Computed values

[r2SCAN meta-GGA] tetragonal Sr2Cu3InGe4 in P-4m2: average interband contribution to Im(ε) in the 800–2500 nm range = 21